First-principles data

We ran DFT-r2SCAN on AgMoSbO6 [P-31c, #163] and found that its energy above hull is 115 meV/atom, its cohesive energy is 4.56 eV/atom, its density is 5.87 g/cm³ and its formation energy with spin-orbit coupling is -1.438 eV/atom.

When MgCo4O8 [C2/m] is calculated with r²SCAN+U, the energy above hull is 97 meV/atom and the density is 4.91 g/cm³.